We ran DFT (r2SCAN) on ScCoAsH (P4/nmm) and found that its energy above hull is 84 meV/atom, its cohesive energy is 4.20 eV/atom, its states at Fermi level is 0.45 per eV per atom, its unenhanced Sommerfeld coefficient is 4.24 mJ/(mol K²) and its density is 6.15 g/cm³.
When RuCo2Zr8 (C2/m, monoclinic) is calculated with DFT (r2SCAN), the energy above hull is 73 meV/atom, the cohesive energy is 5.74 eV/atom, the states at Fermi level is 0.73 per eV per atom, the unenhanced Sommerfeld coefficient is 18.9 mJ/(mol K²) and the density is 7.25 g/cm³.
In the lab, Ti0.5Nb0.5 (alloy, Im-3m) shows a Sommerfeld coefficient of 10.66 mJ/(mol K²) (low-temperature specific heat). When NbTi (P4/nmm, tetragonal) is calculated with DFT (r2SCAN), the energy above hull is 45 meV/atom, the cohesive energy is 5.51 eV/atom, the states at Fermi level is 1.31 per eV per atom, the unenhanced Sommerfeld coefficient is 6.20 mJ/(mol K²) and the density is 6.59 g/cm³.
When RhFe2O (P3m1, trigonal) is calculated with DFT (r2SCAN), the energy above hull is 229 meV/atom, the cohesive energy is 5.02 eV/atom, the states at Fermi level is 0.68 per eV per atom, the unenhanced Sommerfeld coefficient is 6.44 mJ/(mol K²) and the density is 7.86 g/cm³.
When Ru2MnSc (P4/mmm, tetragonal) is calculated with DFT (r2SCAN), the energy above hull is 19 meV/atom, the cohesive energy is 5.29 eV/atom, the states at Fermi level is 0.69 per eV per atom, the unenhanced Sommerfeld coefficient is 6.48 mJ/(mol K²) and the density is 8.48 g/cm³.
When In6Pt5Y7Ge3 (P-6, hexagonal) is calculated with DFT (r2SCAN), the energy above hull is 0.0 meV/atom, the cohesive energy is 5.00 eV/atom, the states at Fermi level is 0.30 per eV per atom, the unenhanced Sommerfeld coefficient is 14.7 mJ/(mol K²), the density is 8.95 g/cm³ and the formation energy with spin-orbit coupling is -1.030 eV/atom.
When CuIr4La2Si3 (P-4m2, tetragonal) is calculated with DFT (r2SCAN), the energy above hull is 41 meV/atom, the cohesive energy is 6.38 eV/atom, the states at Fermi level is 0.53 per eV per atom, the unenhanced Sommerfeld coefficient is 12.5 mJ/(mol K²), the density is 11.28 g/cm³ and the formation energy with spin-orbit coupling is -0.939 eV/atom.
When SnInTi6 (Amm2, orthorhombic) is calculated with DFT (r2SCAN), the energy above hull is 7 meV/atom, the cohesive energy is 4.48 eV/atom, the states at Fermi level is 0.88 per eV per atom, the unenhanced Sommerfeld coefficient is 16.64 mJ/(mol K²), the density is 5.97 g/cm³ and the formation energy with spin-orbit coupling is -0.265 eV/atom.
We ran DFT (r2SCAN) on Na2MgIn (F-43m) and found that its energy above hull is 12 meV/atom, its cohesive energy is 1.69 eV/atom, its states at Fermi level is 0.40 per eV per atom, its unenhanced Sommerfeld coefficient is 3.76 mJ/(mol K²) and its density is 3.03 g/cm³.
When CrSiO2 (P2/c, monoclinic) is calculated with r2SCAN+U, the energy above hull is 615 meV/atom, the states at Fermi level is 0.16 per eV per atom, the unenhanced Sommerfeld coefficient is 1.48 mJ/(mol K²) and the density is 4.36 g/cm³.
We ran r2SCAN+rVV10 on SnBa3Br2 (Immm, orthorhombic) and found that its energy above hull is 35 meV/atom, its cohesive energy is 3.82 eV/atom, its states at Fermi level is 0.14 per eV per atom, its unenhanced Sommerfeld coefficient is 1.98 mJ/(mol K²), its density is 4.71 g/cm³ and its formation energy with spin-orbit coupling is -1.637 eV/atom.
We ran DFT (r2SCAN) on Ni2ZrSc3 (Pmc2_1, orthorhombic) and found that its energy above hull is 20 meV/atom, its cohesive energy is 4.84 eV/atom, its states at Fermi level is 0.95 per eV per atom, its unenhanced Sommerfeld coefficient is 13.38 mJ/(mol K²) and its density is 5.11 g/cm³.
We ran DFT (r2SCAN) on Y4Pd3Pt (Pmm2) and found that its energy above hull is 2 meV/atom, its cohesive energy is 5.34 eV/atom, its states at Fermi level is 0.66 per eV per atom, its unenhanced Sommerfeld coefficient is 12.40 mJ/(mol K²), its density is 8.11 g/cm³ and its formation energy with spin-orbit coupling is -1.023 eV/atom.
We ran DFT (r2SCAN) on Au4Sr3Ba3 (Amm2, orthorhombic) and found that its energy above hull is 21 meV/atom, its cohesive energy is 3.18 eV/atom, its states at Fermi level is 0.70 per eV per atom, its unenhanced Sommerfeld coefficient is 16.6 mJ/(mol K²), its density is 6.94 g/cm³ and its formation energy with spin-orbit coupling is -0.656 eV/atom.
When Ni4Y3Si4 (Immm, orthorhombic) is calculated with DFT (r2SCAN), the energy above hull is 69 meV/atom, the cohesive energy is 5.30 eV/atom, the states at Fermi level is 0.54 per eV per atom, the unenhanced Sommerfeld coefficient is 14.1 mJ/(mol K²) and the density is 5.83 g/cm³.
When Y8Se (P-62m, hexagonal) is calculated with DFT (r2SCAN), the energy above hull is 43 meV/atom, the cohesive energy is 4.35 eV/atom, the states at Fermi level is 0.76 per eV per atom, the unenhanced Sommerfeld coefficient is 16.11 mJ/(mol K²) and the density is 4.71 g/cm³.
When AlCo6Fe5 (Immm, orthorhombic) is calculated with DFT (r2SCAN), the energy above hull is 1 meV/atom, the cohesive energy is 4.89 eV/atom, the states at Fermi level is 0.19 per eV per atom, the unenhanced Sommerfeld coefficient is 5.3 mJ/(mol K²) and the density is 7.97 g/cm³.
We ran DFT (r2SCAN) on In2AuBa3 (C2/c, monoclinic) and found that its energy above hull is 59 meV/atom, its cohesive energy is 2.98 eV/atom, its states at Fermi level is 0.64 per eV per atom, its unenhanced Sommerfeld coefficient is 9.06 mJ/(mol K²), its density is 5.98 g/cm³ and its formation energy with spin-orbit coupling is -0.594 eV/atom.
We ran DFT (r2SCAN) on Au3IrSc4 (P4/mmm, tetragonal) and found that its energy above hull is 17 meV/atom, its cohesive energy is 5.10 eV/atom, its states at Fermi level is 0.64 per eV per atom, its unenhanced Sommerfeld coefficient is 12.08 mJ/(mol K²), its density is 10.71 g/cm³ and its formation energy with spin-orbit coupling is -0.930 eV/atom.
When TiPd6Au (P4/mmm) is calculated with DFT (r2SCAN), the energy above hull is 5 meV/atom, the cohesive energy is 4.48 eV/atom, the states at Fermi level is 0.66 per eV per atom, the unenhanced Sommerfeld coefficient is 12.48 mJ/(mol K²), the density is 12.09 g/cm³ and the formation energy with spin-orbit coupling is -0.394 eV/atom.
When Pd9Nb2Y (P4/mmm, tetragonal) is calculated with DFT (r2SCAN), the energy above hull is 62 meV/atom, the cohesive energy is 5.02 eV/atom, the states at Fermi level is 0.63 per eV per atom, the unenhanced Sommerfeld coefficient is 17.9 mJ/(mol K²) and the density is 10.72 g/cm³.
We ran DFT (r2SCAN) on YCaSi2 (Amm2, orthorhombic) and found that its energy above hull is 41 meV/atom, its cohesive energy is 4.60 eV/atom, its states at Fermi level is 0.55 per eV per atom, its unenhanced Sommerfeld coefficient is 5.16 mJ/(mol K²) and its density is 3.42 g/cm³.
When Ga6Fe6Sc (Immm, orthorhombic) is calculated with DFT (r2SCAN), the energy above hull is 0.0 meV/atom, the cohesive energy is 4.05 eV/atom, the states at Fermi level is 0.40 per eV per atom, the unenhanced Sommerfeld coefficient is 12.3 mJ/(mol K²) and the density is 7.37 g/cm³.
We ran DFT (r2SCAN) on Ca2RhPd3Ga4 (P-4m2) and found that its energy above hull is 7 meV/atom, its cohesive energy is 4.10 eV/atom, its states at Fermi level is 0.38 per eV per atom, its unenhanced Sommerfeld coefficient is 8.9 mJ/(mol K²) and its density is 7.00 g/cm³.
When Y2Se (P-3m1, trigonal) is calculated with r2SCAN+rVV10, the energy above hull is 0.0 meV/atom, the cohesive energy is 5.16 eV/atom, the states at Fermi level is 0.56 per eV per atom, the unenhanced Sommerfeld coefficient is 3.93 mJ/(mol K²) and the density is 5.13 g/cm³.
When IrNi4Co (P-1, triclinic) is calculated with DFT (r2SCAN), the energy above hull is 17 meV/atom, the cohesive energy is 5.08 eV/atom, the states at Fermi level is 0.82 per eV per atom, the unenhanced Sommerfeld coefficient is 11.52 mJ/(mol K²), the density is 11.86 g/cm³ and the formation energy with spin-orbit coupling is -0.001 eV/atom.
When Pd2Nb3Ta3 (C2/m, monoclinic) is calculated with DFT (r2SCAN), the energy above hull is 89 meV/atom, the cohesive energy is 6.54 eV/atom, the states at Fermi level is 0.86 per eV per atom, the unenhanced Sommerfeld coefficient is 16.24 mJ/(mol K²), the density is 12.44 g/cm³ and the formation energy with spin-orbit coupling is -0.120 eV/atom.
We ran DFT (r2SCAN) on Pd7SrSb2P2 (C2/m, monoclinic) and found that its energy above hull is 105 meV/atom, its cohesive energy is 4.08 eV/atom, its states at Fermi level is 0.44 per eV per atom, its unenhanced Sommerfeld coefficient is 12.5 mJ/(mol K²), its density is 8.33 g/cm³ and its formation energy with spin-orbit coupling is -0.545 eV/atom.
When NiSrAsH (P4/nmm, tetragonal) is calculated with DFT (r2SCAN), the energy above hull is 0.0 meV/atom, the cohesive energy is 3.65 eV/atom, the states at Fermi level is 0.42 per eV per atom, the unenhanced Sommerfeld coefficient is 3.96 mJ/(mol K²) and the density is 5.36 g/cm³.
We ran DFT (r2SCAN) on CaY2Co4Ga2 (C2/m) and found that its energy above hull is 82 meV/atom, its cohesive energy is 4.16 eV/atom, its states at Fermi level is 0.33 per eV per atom, its unenhanced Sommerfeld coefficient is 7.11 mJ/(mol K²) and its density is 5.91 g/cm³.
We ran DFT (r2SCAN) on ScGe3 (Cmcm, orthorhombic) and found that its energy above hull is 63 meV/atom, its cohesive energy is 4.30 eV/atom, its states at Fermi level is 0.31 per eV per atom, its unenhanced Sommerfeld coefficient is 2.96 mJ/(mol K²) and its density is 5.91 g/cm³.
When Sc3TiZn4 (P4/mmm) is calculated with DFT (r2SCAN), the energy above hull is 16 meV/atom, the cohesive energy is 3.19 eV/atom, the states at Fermi level is 0.60 per eV per atom, the unenhanced Sommerfeld coefficient is 11.28 mJ/(mol K²) and the density is 5.21 g/cm³.